| compound | space group | case | functional | remark | result |
|---|---|---|---|---|---|
| orthorhombic PbCs$_2$Br$_3$F | Immm | - | r2SCAN+rVV10 | - | atomic volume 37.5 A^3/atom |
| Nd3MoO7 | P212121 | - | HSE06 | 4f moments left out | maximum absolute local magnetic moment on Mo (atomic-sphere integration) 0.47 μ_B |
| monoclinic VTiSrO$_5$ | C2/c | - | r2SCAN+U | - | m*$_{DOS}$ (electrons) 0.79 m_e; effective DOS N$_c$ (T = 300 K) 1.8e+19 cm⁻³; CB1–CB2 separation within the CBM spin channel 0.44 eV; energy of the opposite-spin conduction band minimum above the CBM 0.45 eV; effective mass of holes 2.6 m_e; m$_{dh}$* 2.0 m_e |
| ZnCr2Te4 | Fd-3m | at 300 K | r2SCAN+rVV10 | - | lattice thermal conductivity 9.8 W/(m·K); isotopically pure lattice thermal conductivity 10 W/(m·K); lattice thermal conductivity at a crystallite size of 100 nm 4.2 W/(m·K); lattice thermal diffusivity (D$_{lat}$) 6.5 mm²/s; volumetric heat capacity at constant volume 1.52 MJ/(m³ K); heat-capacity-weighted anharmonic linewidth (% of frequency) 0.61 |
| monoclinic ZrHf$_5$C$_4$ | C2/m | - | r2SCAN | metallic, and in good metals electrons carry most of the heat | electronic heat conductivity λ$_e$ at room temperature by the Wiedemann–Franz–Lorenz law 8.5 W/(m·K); bulk/shear modulus ratio 1.79; v$_l$ 5.21 km/s; transverse acoustic velocity 2.95 km/s; mean sound velocity v$_m$ 3.28 km/s; Debye temperature θ$_D$ 396 K; amorphous limit of the lattice thermal conductivity 1.0 W/(m·K) |
| orthorhombic IrY$_2$Si(010) slab | Amm2 | 8.3 Å film | HSE12 | doubtful: it includes the strain energy of another functional's geometry | surface energy 1.37 J/m^2 |
| YInO3 | P63cm | O vacancy, site 6c at 0.31 0 0.1 | r2SCAN with HSE06 band edges | further charges may be stable | zero-phonon line (ZPL) for hole capture at q = +1 2.78 eV; relaxation energy for hole capture in charge state +1 1.01 eV; average phonon energy for hole capture in charge state +1 46 meV; lower bound on the electron–phonon coupling strength (Huang–Rhys S) for hole capture at defect charge +1 22.0; classical barrier height E$_b$ for nonradiative h⁺ capture at q = +1 0.77 eV; E$_{em}$ (radiative h⁺ capture, initial charge +1) 1.77 eV |
| tetragonal HgMgTe$_2$ | I$\bar{4}$2d | - | HSE06 | - | high-frequency dielectric constant ε$_∞$ 7.20; refractive index 2.68; birefringence 0.022; reflectance in the transparent region below the gap 0.209; optical polarizability 21.9 Å³ per formula unit |
| CaZnAl | - | (100) film, about 9 Å thick (on the ordered crystal's own axes) | BEEF-vdW | - | WF 3.85 eV |
| cubic Re$_{24}$Ti$_5$ | I$\bar{4}$3m | - | r2SCAN | - | Ti 3d PDOS at E$_F$ (states/eV/Ti atom) 0.92; Re 5d PDOS at E$_F$ (states/eV/Re atom) 0.78 |
| cubic Mg$_2$Ca | Fd$\bar{3}$m | - | r2SCAN | - | minimum Mg–Mg interatomic distance 3.11 Å; nearest-neighbour bond length d(Ca–Mg) 3.64 Å |
| tetragonal Mg$_2$Ba$_2$Sb$_2$O | I4/mmm | - | PBEsol | - | formation energy -1.35 eV/atom |
| tetragonal Ga$_2$Pt$_5$Y | I4/mmm | - | r2SCAN | - | atomic volume 16.0 A^3/atom |
| orthorhombic MgPb$_2$O$_5$ | Cmcm | - | r2SCAN | - | nearest-neighbour bond length d(Mg–O) 2.01 Å; nearest-neighbour bond length d(Pb–O) 2.11 Å |
| rhombohedral Pt$_3$PdRh$_3$ | R$\bar{3}$ | - | r2SCAN | - | density of states at the Fermi level with spin-orbit coupling 1.37 per eV per atom |
| cubic MgKCl$_3$ | Pm$\bar{3}$m | - | HSE06 | - | computed band gap E$_g$ 5.83 eV |
| brownmillerite In$_2$Ba$_2$O$_5$ | - | temperature: 300, grain: 5 | r2SCAN | - | highest principal lattice thermal conductivity (LTC) at room temperature from an r2SCAN phonon BTE calculation 2.94 W/(m·K); κ$_L$ (avg., isotopically pure, 300 K, r2SCAN-BTE) 2.77 W/(m·K); four-phonon scattering fraction for heat-carrying modes at room temperature from the Boltzmann transport equation with r2SCAN 8.1 %; cutoff MFP giving half of the total lattice thermal conductivity at room temperature by the BTE with the r2SCAN meta-GGA 45.1 nm; BTE-calculated LTC along the a axis at room temperature using r2SCAN 2.73 W/(m·K); lattice thermal cond. κ$_{latt}$ ∥ b (T = 300 K, r2SCAN, Boltzmann eq.) 2.63 W/(m·K) |
| Mn6O11F | Cm | - | r2SCAN+U | - | Weiss constant θ 43 K |
| monoclinic Zn$_2$Cd$_4$SeS$_3$Te$_2$ | C2 | -4.5% biaxial strain in the (001) plane, other dimensions held | HSE06 | - | computed smallest direct gap 1.755 eV; E(ε) − E(0) 43.52 meV atom⁻¹; mean in-plane stress (negative in compression) -6.330 GPa |
| monoclinic PuKRb$_2$F$_6$ | C2/m | - | r2SCAN+U | - | saturation magnetic polarisation J$_s$ 0.28 T |
| monoclinic ZnMg$_2$O$_3$ | Cc | at 300 K | r2SCAN | - | 100 × F$_{cubic}$/F$_{harmonic}$ at classical thermal displacements 19; four-phonon percentage of the total scattering rate of heat-carrying phonons 4 |
| hexagonal Mo$_3$Ta$_2$Si(10$\bar{1}$2) slab | P6$_3$/mmc | - | r2SCAN+rVV10 | - | WF 4.27 eV |
| monoclinic Sn$_2$Ni$_3$Sr | C2/m | - | r2SCAN | - | Fermi-level density of states 0.61 per eV per atom |
| CoWTeO6 | P21212 | - | r2SCAN+U+rVV10 | - | largest spin magnetic moment in an atom-centered sphere 2.62 μ_B; avg. spin splitting (VBM − 1 eV to VBM) 0.026 eV; mean spin splitting ⟨ΔE$_s$⟩ of the empty bands (lowest 1 eV) 0.032 eV; energy difference E$_{non}$-AM − E$_{AM}$ between the most stable non-altermagnetic and altermagnetic orders 0.0 meV per magnetic atom |
| CaHfNi2 | P4/mmm | - | r2SCAN | - | Im ε$_{inter}$ at ħω = 3 eV 8.8; Im ε$_{inter}$ at ħω = 5 eV 8.5 |
| tetragonal Pt$_5$Pd$_2$Cr | I4/mmm | - | r2SCAN | - | computed band gap E$_g$ 0.00 eV |
| monoclinic UCe$_2$Sr$_3$P$_6$ | C2/m | - | r2SCAN+rVV10 | - | 3p orbital population per P atom (occupied states) 4.1; occupied P 3p band center relative to the Fermi level -1.82 eV |
| RbMnGeO4 | Pna21 | - | PBE+U | - | atomic volume 16.4 A^3/atom |
| orthorhombic MnRb$_2$Se$_2$ | Ibam | - | r2SCAN+rVV10 | - | effective mass of holes in the c direction 3.0 m_e; m$_h$* (∥ a) 20 m_e; effective mass of holes in the b direction 33 m_e |
| tetragonal GaRb$_2$F$_5$ | P4/mmm | - | r2SCAN | - | magnitude of the Ga quadrupole coupling constant 34.5 MHz; frequency of the uppermost Ga NQR line 17.3 MHz |
| tetragonal ZnRhHfSc | P4mm | - | LDA | - | formation energy -0.63 eV/atom |
| tetragonal Pd$_5$Co$_3$ | P4/mmm | - | r2SCAN | - | atomic volume 13.6 A^3/atom |